Computed values

Task: estimate the r2SCAN result for Ga6Si5 (R-3c) (remark: doubtful).
Answer: mean electron mass 0.18 electron masses

Q: What does r2SCAN give for Y₃LiSiS₇ (P6₃)?
A: The energy above hull is 0.0 meV/atom, the cohesive energy is 5.19 eV/atom and the density is 3.64 g/cm³.